Computed values

compound	space group	functional	remark	result
L12 FePt3	-	r2SCAN meta-GGA	not the ground state	conventional cell volume (4 atoms) 58.83 Å³; volume per atom 14.71 Å³
SiSn3	P-4m2	PET-OMAD-S (machine-learned potential)	-	unit cell volume 122.6 Å³; number of formula units Z 1
As2BeGe	R3m	DFT (PBEsol)	-	cell volume V (hexagonal axes, 12 atoms) 236.7 Å³
Ni2SbZr	Fm-3m	DFT (PBE)	-	unit cell volume 252.5 Å³; number of formula units Z 4
Cs2MnO12W3	R-3m	PBE+U	-	unit-cell volume (hexagonal axes) 827.8 Å³; number of atoms in the cell 54
O4SrV2	P21/c	r2SCAN+U	-	unit cell volume 316.4 Å³; number of atoms in the cell 28
hafnium monoxide	I41md	r2SCAN meta-GGA	-	cell volume (Z = 4) 94.91 Å³
CaGe2MnO7	Ama2	PBE+U	-	unit cell volume 613.4 Å³; number of formula units Z 4
Al2Ga3InP6	Pm	GFN1-xTB (tight binding)	-	conventional cell volume (12 atoms) 270.4 Å³; volume per atom 22.54 Å³
zirconium silicate	P63mc	DFT (PBEsol)	-	conventional cell volume 280.3 Å³; number of atoms in the cell 12; volume per atom 23.36 Å³
CInMgTi	P-6m2	DFT (PBEsol)	-	unit cell volume (8 atoms) 127.7 Å³
AuCu3-type In3Y	-	PET-MAD-S 1.6 (machine-learned potential)	-	unit cell volume 98.15 Å³; number of formula units Z 1
lanthanum lutetium oxide	P-6m2	PET-OMat-S+D3(BJ) (machine-learned potential)	-	volume of the conventional unit cell 98.55 Å³; number of formula units Z 1
GeMo7Si16O48	P2	r2SCAN+U	-	cell volume (72 atoms) 852.5 Å³; volume per atom 11.84 Å³
BaBiBrCd	R-3m	DFT (PBEsol)	-	unit cell volume (hexagonal axes, Z = 6) 830.7 Å³; volume per atom 34.61 Å³
Ca2MgNP	Pmm2	r2SCAN meta-GGA	-	volume of the conventional unit cell 93.30 Å³; number of formula units Z 1